r²SCAN gives MgHf2N (C2/m, monoclinic) a unit cell volume (Z = 2) of 136.4 Å³. LDA predicts that ordered HgSe0.8Te0.2 (I-4m2, tetragonal) has a volume of the conventional unit cell of 564.4 Å³ and a number of atoms in the cell of 20. r2SCAN+rVV10 predicts that RhAu3Sb2 (P21/c, monoclinic) has a volume of the conventional unit cell (Z = 4) of 478.8 Å³ and a volume per atom of 19.95 Å³. r²SCAN gives ScRh4 (I4/m, tetragonal) a conventional cell volume of 146.9 Å³ and a number of formula units Z of 2. TM predicts that VPt (P4/mmm) has a conventional cell volume (Z = 1) of 27.84 Å³. r2SCAN+rVV10 predicts that alpha-anhydrous borax has a cell volume V (Z = 4) of 569.9 Å³. r²SCAN gives Li4Cu2AlSn (P-4m2, tetragonal) a cell volume (8 atoms) of 115.6 Å³. HSE06 predicts that CoPt (Pmma, orthorhombic) (remark: not the ground state) has a conventional cell volume (Z = 2) of 56.70 Å³. r2SCAN+U predicts that NeCoF3 (Cmmm, orthorhombic) has a unit cell volume of 112.4 Å³ and a number of formula units Z of 2. HSE06 predicts that Co2NiCuAl4 (Amm2, orthorhombic) has a unit cell volume of 188.0 Å³ and a number of atoms in the cell of 16. PBEsol predicts that GeSi2O6 (C2) has a cell volume (18 atoms) of 235.5 Å³. r²SCAN gives CaLa4N4 (I4/m, tetragonal) a cell volume V (Z = 2) of 366.1 Å³ and a volume per atom of 20.34 Å³. PBEsol predicts that FePbTeO6 (P-31c, trigonal) has a cell volume of 239.1 Å³ and a number of atoms in the cell of 18. r2SCAN+rVV10 gives UTiO5 (Pma2) a unit cell volume (Z = 2) of 185.4 Å³. r2SCAN+U predicts that BaFe2O4 (P-31m) has a cell volume of 222.0 Å³ and a number of formula units Z of 2. SevenNet-0 (machine-learned potential) gives K7Au5Sb4O16 (P2, monoclinic) a unit-cell volume of 541.1 Å³ and a number of formula units Z of 1. rev-vdW-DF2 predicts that germanium(II) oxide (GeO) (Cmc21, orthorhombic) has a conventional cell volume (16 atoms) of 240.9 Å³. PET-OMAD-S (machine-learned potential) gives ordered InP0.6As0.4 (R3m, rhombohedral) a unit cell volume (hexagonal axes) of 795.3 Å³ and a number of atoms in the cell of 30. LDA predicts that BaGaAu4 (P6/mmm, hexagonal) has a volume of the conventional unit cell (Z = 1) of 131.7 Å³. MS2 gives SiGe (P63/mmc, hexagonal) a conventional cell volume of 70.37 Å³ and a number of formula units Z of 2. PET-OMat-S (machine-learned potential) predicts that MnPtCo3Ni3 (Amm2, orthorhombic) has a volume of the unit cell of 188.4 Å³, a number of formula units Z of 2 and a volume per atom of 11.77 Å³. vdW-DF-cx gives Li2PbPBi (P4mm) a cell volume V (Z = 1) of 121.8 Å³. r2SCAN+rVV10 predicts that Li2CoBr2Cl2 (Cmmm, orthorhombic) has a volume of the conventional unit cell of 282.9 Å³ and a number of atoms in the cell of 14. B3LYP gives CsZn4P2As (P4/mmm, tetragonal) a conventional cell volume (Z = 1) of 191.3 Å³. r²SCAN gives Zr2Ag3 (I4/mmm, tetragonal) a unit cell volume of 196.5 Å³ and a number of formula units Z of 2. PBEsol predicts that InGa2AlSbP3 (Pm, monoclinic) has a unit cell volume of 186.7 Å³, a number of formula units Z of 1 and a volume per atom of 23.34 Å³. r²SCAN gives Zr8CO3 (C2/m, monoclinic) a conventional cell volume (24 atoms) of 393.6 Å³. PBE+U predicts that Mg6CrNi3O12 (R32, rhombohedral) has a unit cell volume (hexagonal axes, 66 atoms) of 686.4 Å³. PBE gives NaBaLuCl6 (P-31c, trigonal) a volume of the conventional unit cell (18 atoms) of 568.4 Å³. PET-MAD-S 1.6 (machine-learned potential) gives CsRbF2 (P4/mmm, tetragonal) a unit-cell volume of 99.77 Å³ and a number of formula units Z of 1. PET-OMat-S (machine-learned potential) predicts that RuCo4 (I4/m, tetragonal) has a unit cell volume of 113.6 Å³ and a number of atoms in the cell of 10. vdW-DF-C09 predicts that Ca7Bi3O2 (I4/mmm, tetragonal) has a conventional cell volume (24 atoms) of 584.5 Å³.